## K3Nb2O8Y (P-3m1)
DFT-PBEsol results
volume of the unit cell (14 atoms): 243.2 Å³

## strontium metavanadate (Cc)
DFT-r2SCAN results
volume of the unit cell: 475.2 Å³
number of formula units Z: 4

## Ru2VO6 (C2/m)
r2SCAN+U results
volume of the unit cell (18 atoms): 179.6 Å³

## Ca5Ni9P7 (P-6)
DFT-r2SCAN results
volume of the unit cell (Z = 1): 323.8 Å³

## CaO3Pd (P6322)
DFT-HSE06 results
volume of the unit cell: 135.7 Å³
number of formula units Z: 2

## Cu3HfTa3O11 (C2/c)
r2SCAN+U results
volume of the unit cell: 859.0 Å³
number of formula units Z: 4

## Bi2O2Se (I4/mmm)
MS2 results
volume of the unit cell (Z = 2): 182.4 Å³

## quartz-type germanium(IV) oxide
rigid-ion Morse (force field) results
volume of the unit cell (Z = 3): 149.6 Å³

## C6CaMgN6O6Sr (R3)
DFT-r2SCAN results
volume of the unit cell (hexagonal axes, 63 atoms): 650.2 Å³

## O4Ti3 (Fmmm)
SevenNet-l3i5 (machine-learned potential) results
volume of the unit cell: 283.3 Å³
number of atoms in the cell: 28

## GeHfSn2Zr5 (Amm2)
DFT-r2SCAN results
volume of the unit cell: 394.2 Å³
number of formula units Z: 2
volume per atom: 21.90 Å³

## CdLi2MgSb2 (P-4m2)
DFT-PBEsol results
volume of the unit cell: 144.3 Å³
number of formula units Z: 1

## Pb3Y (Pm-3m)
DFT-r2SCAN results
volume of the unit cell (Z = 1): 114.8 Å³

## BrFNa (I4/mmm)
DFT-r2SCAN results
volume of the unit cell: 229.8 Å³
number of atoms in the cell: 12
volume per atom: 19.15 Å³

## PtSe8Sn3 (P-3m1)
DFT (LDA) results
volume of the unit cell: 281.4 Å³
number of atoms in the cell: 12

## Mg2SSe (P-4m2)
WC results
volume of the unit cell: 97.18 Å³
number of formula units Z: 1

## Ta2IrCo3 (R-3m)
DFT-r2SCAN results
remark: doubtful: the cells may be in different spin or electronic states, so their differences needn't come from the stated change
volume of the unit cell (hexagonal axes, 18 atoms): 246.2 Å³

## sodium chlorate (P213)
DFT-PBEsol results
volume of the unit cell: 284.6 Å³
number of atoms in the cell: 20

## CsH6KPd (F-43m)
DFT-HSE06 results
volume of the unit cell: 658.8 Å³
number of formula units Z: 4

## C2GaHf4P (P-6m2)
PET-MAD-S 1.6 (machine-learned potential) results
volume of the unit cell: 124.7 Å³
number of atoms in the cell: 8

## AuMn (Pm-3m)
DFT-PBEsol results
remark: not the ground state
volume of the unit cell: 31.41 Å³
number of formula units Z: 1
volume per atom: 15.71 Å³

## Ni2Te (P63/mmc)
DFT-HSE06 results
volume of the unit cell: 92.05 Å³
number of formula units Z: 2
volume per atom: 15.34 Å³

## Sm2O2Te (I4/mmm)
PET-OMat-S (machine-learned potential) results
volume of the unit cell: 206.3 Å³
number of atoms in the cell: 10

## Pb3Se2Cl2 (C2/m)
r2SCAN+rVV10 results
volume of the unit cell: 426.4 Å³
number of atoms in the cell: 14